Calculated properties

* BaLa$_2$SnO$_6$ [P4/mmm]: DFT (r2SCAN) cell volume (10 atoms) 186.1 Å³
* LaVP$_2$ [Cmm2]: r²SCAN+rVV10 unit cell volume 3309 Å³, number of atoms in the cell 160, volume per atom 20.68 Å³
* SrAuGe3 [I4mm]: DFT (r2SCAN) cell volume V (Z = 2) 216.9 Å³
* ScBa$_2$TaO$_6$ [Pmm2]: DFT-PBE cell volume (10 atoms) 143.8 Å³
* Sr$_7$Sn$_3$O$_2$ [Cmmm]: DFT (r2SCAN) volume of the conventional unit cell 681.1 Å³, number of formula units Z 2
* Al$_3$PSb$_2$ [I$\bar{4}$m2]: DFT-PBE unit cell volume (Z = 2) 321.6 Å³
* BaSrSbI [R3m]: DFT (LDA) cell volume V (hexagonal axes, Z = 3) 473.3 Å³, volume per atom 39.44 Å³
* RuPt [P4/mmm]: r²SCAN-L volume of the unit cell (Z = 1) 29.35 Å³, volume per atom 14.68 Å³
* Sn4AsI2Br3 [C2/m]: PET-OMat-S (machine-learned potential) unit cell volume (20 atoms) 727.9 Å³
* ordered In$_{0.5}$Ga$_{0.5}$S [R3m]: HSE06+D3(BJ) volume of the conventional unit cell (hexagonal axes) 551.1 Å³, number of atoms in the cell 24
* Cd3PCl3 [P-3m1]: HSEsol unit-cell volume 356.2 Å³, number of atoms in the cell 14, volume per atom 25.44 Å³
* RbTl$_2$HgBr$_5$ [I4/mcm]: r²SCAN+rVV10 unit cell volume (36 atoms) 1168 Å³, volume per atom 32.45 Å³
* Li$_2$MnTeSe [R3m]: DFT (r2SCAN) unit cell volume (hexagonal axes, 15 atoms) 356.6 Å³
* CsPd$_5$BiS$_2$ [P4/mmm]: r²SCAN+rVV10 conventional cell volume 182.7 Å³, number of atoms in the cell 9, volume per atom 20.30 Å³
* ordered TiGa$_{0.2}$Al$_{0.8}$ [P4/mmm]: PET-MAD-S 1.6 (machine-learned potential) volume of the conventional unit cell 159.8 Å³, number of atoms in the cell 10
* zinc-blende ScN [F-43m]: DFT-PBEsol unit cell volume 113.5 Å³, number of atoms in the cell 8
* B2 ScAl [Pm$\bar{3}$m]: vdW-DF3-opt2 unit cell volume 37.78 Å³, number of atoms in the cell 2
* ordered PbTe$_{0.75}$Se$_{0.25}$ [Pm$\bar{3}$m]: MACE-MPA-0 (machine-learned potential) unit cell volume 274.1 Å³, number of atoms in the cell 8
* Sc$_4$Te$_7$Se [Cm]: DFT (r2SCAN) volume of the unit cell 638.5 Å³, number of formula units Z 2, volume per atom 26.60 Å³
* Nb$_2$RhAu [P4/mmm]: DFT (r2SCAN) unit cell volume 65.88 Å³, number of formula units Z 1
* CaReN$_3$ [Cc]: DFT (r2SCAN) unit cell volume 426.2 Å³, number of formula units Z 4, volume per atom 21.31 Å³
* TmSbO$_4$ [P$\bar{1}$]: DFT (r2SCAN) unit cell volume 292.1 Å³, number of atoms in the cell 24
* HfHg [P4/nmm]: optB86b-vdW cell volume V (4 atoms) 84.96 Å³, volume per atom 21.24 Å³
* ZnPb$_2$Sn$_3$Te$_5$Se [Cm]: PET-MAD-S 1.6 (machine-learned potential) unit-cell volume 797.8 Å³, number of formula units Z 2
* PbIn$_2$Te$_4$ [I422]: hybrid DFT (HSE06) cell volume (14 atoms) 485.9 Å³, volume per atom 34.71 Å³
* InGa2AlP4 [P-42m]: hybrid DFT (HSE06) unit cell volume (8 atoms) 173.3 Å³, volume per atom 21.67 Å³
* Sb5O7I [P21/c]: AM05 (remark: it relaxed far from the starting structure) unit cell volume 1034 Å³, number of atoms in the cell 52
* ScAlN$_2$ [P4/nmm]: SevenNet-0 (machine-learned potential) cell volume 81.00 Å³, number of formula units Z 2, volume per atom 10.12 Å³
* AgPSe [Pnma]: DFT (r2SCAN) cell volume 273.5 Å³, number of atoms in the cell 12
* LaTiO2Te [P4/mmm]: MACE-MPA-0 (machine-learned potential) cell volume V (5 atoms) 94.89 Å³
* Ba2PuAmO6 [Immm]: r²SCAN+U conventional cell volume (20 atoms) 342.8 Å³
* PbLu$_{15}$W$_7$ReO$_{48}$ [P1]: r²SCANh unit cell volume 864.0 Å³, number of formula units Z 1